Calculated properties

At the r2SCAN+rVV10 level, antiperovskite AuRb3O (remark: has imaginary modes; may be too low, without LO-TO splitting) shows a highest lattice vibrational frequency of 298 cm^-1. At the DFT-r2SCAN level, InPd2Sr2 (C2/c, No. 15) shows a highest lattice vibrational frequency of 164 cm^-1, an average phonon wavenumber of 100 cm^-1, a Debye temperature from the first moment of the phonon density of states of 192 K, a max. phononic bandgap width of 12 cm^-1, a vibrational energy at 0 K of 18.6 meV per atom and a c_V(298 K) of 0.243 J g⁻¹ K⁻¹. According to DFT-r2SCAN, hexagonal Al2CaO4 has a highest lattice vibrational frequency of 926 cm^-1, a highest long-wavelength LO phonon frequency ω_LO of 926 cm^-1, an average phonon wavenumber of 440 cm^-1, a Debye temperature from the first moment of the phonon density of states of 845 K, a max. phononic bandgap width of 23 cm^-1 and a vibrational energy at 0 K of 81.9 meV per atom. According to DFT-r2SCAN, Li2CdSnS4 (Pmn21) has a highest lattice vibrational frequency of 418 cm^-1, a highest long-wavelength LO phonon frequency ω_LO of 418 cm^-1, an average phonon wavenumber of 229 cm^-1, a Debye temperature from the first moment of the phonon density of states of 440 K, a max. phononic bandgap width of 49 cm^-1 and a vibrational energy at 0 K of 42.7 meV per atom.